r²SCAN gives Ni6CoMo2 (#12) an energy above the convex hull of 97 meV per atom, an E_coh per atom of 4.83 eV/atom, a DOS at EF of 0.99 per eV per atom, a bare electronic specific heat coefficient γ of 20.97 mJ/(mol K²) and a density of 9.65 g/cm³. r²SCAN gives Ir3RuNb4 (#47) an energy above the convex hull of 60 meV per atom, an E_coh per atom of 7.15 eV/atom, a DOS at EF of 0.83 per eV per atom, a bare electronic specific heat coefficient γ of 15.60 mJ/(mol K²), a density of 13.75 g/cm³ and a formation energy per atom including spin-orbit coupling of -0.476 eV/atom. r²SCAN predicts that InMn4Hf5 (#123) has an energy above the convex hull of 125 meV per atom, an E_coh per atom of 4.78 eV/atom, a DOS at EF of 0.67 per eV per atom, a bare electronic specific heat coefficient γ of 15.9 mJ/(mol K²), a density of 11.45 g/cm³ and a formation energy per atom including spin-orbit coupling of -0.075 eV/atom. r2SCAN+rVV10 predicts that GeAs3 (#166) has an energy above the convex hull of 72 meV per atom, an E_coh per atom of 3.28 eV/atom, a DOS at EF of 0.23 per eV per atom, a bare electronic specific heat coefficient γ of 2.16 mJ/(mol K²) and a density of 5.78 g/cm³. r²SCAN predicts that ScHf2Ag (Pmma) has an energy above the convex hull of 43 meV per atom, an E_coh per atom of 5.00 eV/atom, a DOS at EF of 0.70 per eV per atom, a bare electronic specific heat coefficient γ of 6.56 mJ/(mol K²), a density of 9.99 g/cm³ and a formation energy per atom including spin-orbit coupling of -0.092 eV/atom. r²SCAN predicts that Ga3Lu5O (#140) has an energy above the convex hull of 0.0 meV per atom, an E_coh per atom of 4.90 eV/atom, a DOS at EF of 0.13 per eV per atom, a bare electronic specific heat coefficient γ of 2.79 mJ/(mol K²) and a density of 9.55 g/cm³. r²SCAN gives Al3Ag3Sr (#11) an energy above the convex hull of 108 meV per atom, an E_coh per atom of 3.18 eV/atom, a DOS at EF of 0.27 per eV per atom, a bare electronic specific heat coefficient γ of 4.48 mJ/(mol K²) and a density of 5.68 g/cm³. r²SCAN predicts that La3Mg5 (Im-3m) has an energy above the convex hull of 94 meV per atom, an E_coh per atom of 2.59 eV/atom, a DOS at EF of 0.83 per eV per atom, a bare electronic specific heat coefficient γ of 15.68 mJ/(mol K²) and a density of 3.72 g/cm³. r2SCAN+rVV10 gives La8Bi4AsTe3 (R-3m) an energy above the convex hull of 22 meV per atom, an E_coh per atom of 5.00 eV/atom, a DOS at EF of 0.43 per eV per atom, a bare electronic specific heat coefficient γ of 16.2 mJ/(mol K²), a density of 7.24 g/cm³ and a formation energy per atom including spin-orbit coupling of -1.578 eV/atom. r²SCAN predicts that Ga3Zr4Hf2C3 (#15) has an energy above the convex hull of 55 meV per atom, an E_coh per atom of 6.41 eV/atom, a DOS at EF of 0.30 per eV per atom, a bare electronic specific heat coefficient γ of 8.4 mJ/(mol K²), a density of 8.00 g/cm³ and a formation energy per atom including spin-orbit coupling of -0.838 eV/atom. r²SCAN predicts that PbPdEr (#189) (remark: 4f levels left out) has an energy above the convex hull of 0.0 meV per atom, a DOS at EF of 0.29 per eV per atom, a bare electronic specific heat coefficient γ of 2.04 mJ/(mol K²), a density of 12.06 g/cm³ and a formation energy per atom including spin-orbit coupling of -0.806 eV/atom. r²SCAN predicts that ZnNiSc (#62) has an energy above the convex hull of 20 meV per atom, an E_coh per atom of 3.84 eV/atom, a DOS at EF of 0.49 per eV per atom, a bare electronic specific heat coefficient γ of 3.48 mJ/(mol K²) and a density of 6.12 g/cm³. r²SCAN predicts that ZnRhLaSi2 (#119) has an energy above the convex hull of 34 meV per atom, an E_coh per atom of 4.83 eV/atom, a DOS at EF of 0.44 per eV per atom, a bare electronic specific heat coefficient γ of 5.15 mJ/(mol K²) and a density of 6.77 g/cm³. r²SCAN predicts that Ti4GeSi3 (P21/m) has an energy above the convex hull of 14 meV per atom, an E_coh per atom of 5.33 eV/atom, a DOS at EF of 0.23 per eV per atom, a bare electronic specific heat coefficient γ of 4.32 mJ/(mol K²) and a density of 4.81 g/cm³. r²SCAN gives Fe5Ta (#65) an energy above the convex hull of 49 meV per atom, an E_coh per atom of 5.21 eV/atom, a DOS at EF of 0.50 per eV per atom, a bare electronic specific heat coefficient γ of 7.02 mJ/(mol K²), a density of 10.15 g/cm³ and a formation energy per atom including spin-orbit coupling of 0.002 eV/atom. r²SCAN gives AlOs3Si2 (#123) an energy above the convex hull of 0.0 meV per atom, an E_coh per atom of 6.65 eV/atom, a DOS at EF of 0.36 per eV per atom, a bare electronic specific heat coefficient γ of 5.04 mJ/(mol K²), a density of 14.05 g/cm³ and a formation energy per atom including spin-orbit coupling of -0.403 eV/atom. r²SCAN gives Al2GaAu8 (#12) an energy above the convex hull of 23 meV per atom, an E_coh per atom of 3.61 eV/atom, a DOS at EF of 0.21 per eV per atom, a bare electronic specific heat coefficient γ of 5.5 mJ/(mol K²), a density of 14.86 g/cm³ and a formation energy per atom including spin-orbit coupling of -0.218 eV/atom. r²SCAN gives AgRu4Zr5 (#123) an energy above the convex hull of 36 meV per atom, an E_coh per atom of 6.22 eV/atom, a DOS at EF of 0.42 per eV per atom, a bare electronic specific heat coefficient γ of 9.9 mJ/(mol K²) and a density of 8.98 g/cm³. r²SCAN predicts that VPt14Zn (P4/mmm) has an energy above the convex hull of 26 meV per atom, an E_coh per atom of 5.60 eV/atom, a DOS at EF of 1.11 per eV per atom, a bare electronic specific heat coefficient γ of 41.9 mJ/(mol K²), a density of 19.7 g/cm³ and a formation energy per atom including spin-orbit coupling of -0.228 eV/atom. r²SCAN predicts that UNiSn (F-43m) has an energy above the convex hull of 0.0 meV per atom, an E_coh per atom of 4.83 eV/atom, a DOS at EF of 0.17 per eV per atom, a bare electronic specific heat coefficient γ of 1.20 mJ/(mol K²), a density of 10.5 g/cm³ and a formation energy per atom including spin-orbit coupling of -0.387 eV/atom. Measurements on it find a Sommerfeld coefficient of 28.11 mJ/(mol K²) (MgAgAs type). r²SCAN gives Rh2UGe2 (#139) an energy above the convex hull of 0.0 meV per atom, an E_coh per atom of 5.55 eV/atom, a DOS at EF of 0.71 per eV per atom, a bare electronic specific heat coefficient γ of 8.40 mJ/(mol K²), a density of 11.06 g/cm³ and a formation energy per atom including spin-orbit coupling of -0.722 eV/atom. As measured, Rh2UGe2 (phase not stated) has a Sommerfeld coefficient of 305 mJ/(mol K²). r²SCAN gives SrPdIn2Si (I4mm) an energy above the convex hull of 21 meV per atom, an E_coh per atom of 3.65 eV/atom, a DOS at EF of 0.36 per eV per atom, a bare electronic specific heat coefficient γ of 4.25 mJ/(mol K²) and a density of 6.52 g/cm³. r²SCAN gives AgMgAs (#216) an energy above the convex hull of 57 meV per atom, an E_coh per atom of 2.87 eV/atom, a DOS at EF of 0.002 per eV per atom, a bare electronic specific heat coefficient γ of 0.012 mJ/(mol K²) and a density of 5.54 g/cm³. r²SCAN predicts that AuPd2Hf2 (#63) has an energy above the convex hull of 33 meV per atom, an E_coh per atom of 5.59 eV/atom, a DOS at EF of 0.50 per eV per atom, a bare electronic specific heat coefficient γ of 5.95 mJ/(mol K²), a density of 14.24 g/cm³ and a formation energy per atom including spin-orbit coupling of -0.742 eV/atom. r²SCAN predicts that TaCuGe2 (P4/nmm) has an energy above the convex hull of 25 meV per atom, an E_coh per atom of 5.06 eV/atom, a DOS at EF of 0.24 per eV per atom, a bare electronic specific heat coefficient γ of 2.24 mJ/(mol K²), a density of 10.74 g/cm³ and a formation energy per atom including spin-orbit coupling of -0.154 eV/atom. r²SCAN predicts that PdFe5 (#65) has an energy above the convex hull of 29 meV per atom, an E_coh per atom of 4.59 eV/atom, a DOS at EF of 0.58 per eV per atom, a bare electronic specific heat coefficient γ of 8.16 mJ/(mol K²) and a density of 8.52 g/cm³. r²SCAN gives IrCoFe (#107) an energy above the convex hull of 39 meV per atom, an E_coh per atom of 5.62 eV/atom, a DOS at EF of 0.52 per eV per atom, a bare electronic specific heat coefficient γ of 3.66 mJ/(mol K²), a density of 13.46 g/cm³ and a formation energy per atom including spin-orbit coupling of -0.112 eV/atom. r²SCAN predicts that Rh4RuZr5 (#123) has an energy above the convex hull of 62 meV per atom, an E_coh per atom of 6.43 eV/atom, a DOS at EF of 0.84 per eV per atom, a bare electronic specific heat coefficient γ of 19.9 mJ/(mol K²) and a density of 9.15 g/cm³. r²SCAN gives RhCrGaO6 (#102) an energy above the convex hull of 86 meV per atom, an E_coh per atom of 4.76 eV/atom, a DOS at EF of 0.28 per eV per atom, a bare electronic specific heat coefficient γ of 5.85 mJ/(mol K²) and a density of 5.96 g/cm³. r²SCAN predicts that Ru5MnTa2B2 (#127) has an energy above the convex hull of 0.0 meV per atom, an E_coh per atom of 6.81 eV/atom, a DOS at EF of 0.35 per eV per atom, a bare electronic specific heat coefficient γ of 8.3 mJ/(mol K²), a density of 12.32 g/cm³ and a formation energy per atom including spin-orbit coupling of -0.515 eV/atom. r²SCAN gives In2ZnY6 (#189) an energy above the convex hull of 0.0 meV per atom, an E_coh per atom of 3.87 eV/atom, a DOS at EF of 0.58 per eV per atom, a bare electronic specific heat coefficient γ of 12.33 mJ/(mol K²) and a density of 5.35 g/cm³. r²SCAN predicts that Ga2La3Sr (#26) has an energy above the convex hull of 40 meV per atom, an E_coh per atom of 3.66 eV/atom, a DOS at EF of 0.59 per eV per atom, a bare electronic specific heat coefficient γ of 8.40 mJ/(mol K²) and a density of 5.54 g/cm³.